Simulation summary

We ran HSE06 on the ordered Mg0.5Zn0.5O (010) surface (space group No. 33) (top layer MgZnO2, then MgZnO2, pattern: 2 of 2 that end so, from the bulk band edges) and found that its CBM depth below vacuum is 3.03 eV.
When a (010) film of Cs2HOCl (about 9 Å thick (on the ordered crystal's own axes), with K for the outermost Cs) is calculated with PBEsol, the CBM depth below vacuum is 1.50 eV.
We ran HSE06+D3 on a 2D slab of GaTeSiAs (two layers, parallel, Te over Si) (remark: doubtful) and found that its CBM depth below vacuum is 4.36 eV.
When the Ga4MnMgSe8 (102) surface (space group No. 81) (top layer Se, then MgGa2Se3, from the bulk band edges) is calculated with HSE06, the CBM depth below vacuum is 3.84 eV.